Crystal, Symmetry, Theory, Static dielectric constant
AlAu2AsS4, P1, PBEsol, 11.7